Computed values

crystal & space group & case & theory & remark & result \\
\hline
BaAg2SiSe2Te2 & C2 & - & HSE12s & doubtful & lowest ω_opt(Γ) (< 0 if imaginary) 20.08 cm-1 \\
Pd5HgP & P4/mmm & - & r²SCAN & - & Pd 4d orbital occupancy per atom 9.3; band center ε_4d − EF of occupied Pd states -2.71 eV; Hg 5d orbital occupancy per atom 9.9; band center ε_5d − EF of occupied Hg states -7.25 eV; P 3p orbital occupancy per atom 3.4; band center ε_3p − EF of occupied P states -5.26 eV \\
CaHfIr & P4/nmm & - & r²SCAN & - & elastic shear modulus 17.7 GPa; modulus of elasticity 49.0 GPa; negative ratio of transverse to axial strain 0.39; mass density 9.31 g cm⁻³; bulk modulus of elasticity 69.9 GPa; Ranganathan–Ostoja-Starzewski anisotropy index 1.5 \\
FePt4Ag & P4/mmm, #123 & - & r²SCAN & - & Fe 3d orbital occupancy per atom 6.5; band center ε_3d − EF of occupied Fe states -3.56 eV; Pt 5d orbital occupancy per atom 9.0; band center ε_5d − EF of occupied Pt states -3.15 eV; Ag 4d orbital occupancy per atom 9.8; band center ε_4d − EF of occupied Ag states -4.37 eV \\
CdZnSe2 & R3m & Se on Zn's site & r²SCAN+rVV10 with HSE06 band edges & - & free-to-bound emission linewidth at 300 K (electron capture in charge state +1) 0.37 eV \\
BiGaO3 & Pcca, #54 & O vacancy, site 4c at 0 0.36 0.25 & DD-RSH-CAM & further charges may be stable; The perfect crystal gains by a distortion that a defect or a carrier set off in another calculation, so it is probably unstable at 0 K, and these numbers are for the undistorted form & (2+/0) defect level above the top of the valence band 3.51 eV; (2+/0) defect level below the bottom of the conduction band 0.36 eV \\
C22H30NiS4 & P-1 & - & HSE & - & theoretical Eg (direct) 3.18 eV; theoretical Eg^SOC 3.02 eV \\
WN (0001)/ScNbO4 (110) & - & - & r²SCAN+rVV10 & - & shortest nearest-neighbor distance across the interface 1.95 Å; interfacial dipole 1.69 eV \\